Calculated properties

HSE06 hybrid DFT run on NaLi₂CeI₆ in R3, #146 finished: calculated band gap = 4.13 eV
r2SCAN with HSE06 band edges run on MgGa₂SiN₄ in I-42m, #121, nitrogen vacancy (V_{N}) finished: transition level above valence band (0/-1) = 3.79 eV, transition level below conduction band (0/-1) = 0.40 eV
PBEsol+DMFT at 600 K with a fixed double counting, paramagnetic run on NiPd in P4/nmm, #129 finished: paramagnet's gap by DMFT = 0.0 eV, mass enhancement by DMFT = 2.10, electronic heat capacity coefficient γ by DMFT, per formula unit = 28.4 mJ/(mol K²), largest instantaneous local moment along one axis by DMFT = 1.07 μB, paramagnet's largest lasting local moment along one axis by DMFT = 0.50 μB
r2SCAN meta-GGA run on InGa₃N₄ in P3m1, #156 (remark: signs depend on the cell's orientation) finished: electrons' part of the Pockels coefficient (r13) = -0.43 pm/V, electrons' part of the Pockels coefficient (r51) = -0.41 pm/V, electrons' part of the Pockels coefficient (r22) = 0.69 pm/V, electrons' part of the Pockels coefficient (r33) = -1.34 pm/V
r2SCAN meta-GGA run on Th₂SbTe in R-3m, #166 finished: density = 9.25 g/cm³, energy above competing phases = 26 meV/atom, cohesive energy = 5.32 eV/atom, states at Fermi level = 0.78 per eV per atom
r2SCAN+rVV10 run on cadmium polonide in F-43m, #216 finished: density = 7.08 g/cm³, energy above competing phases = -179 meV/atom, cohesive energy = 2.19 eV/atom; vs lab value: density = 7.2 g/cm³ (sphalerite)
r2SCAN+rVV10 run on BaLaCuTe₂S in Cmcm, #63 finished: energy above hull = 43 meV/atom, cohesive energy = 4.78 eV/atom, density = 5.89 g/cm³, formation energy with spin-orbit coupling = -1.668 eV/atom
r2SCAN meta-GGA run on Ba₂NiPt₆Si in R-3m, #166 finished: resistivity times mean free path along worst axis = 103 ×10⁻¹⁶ Ω m²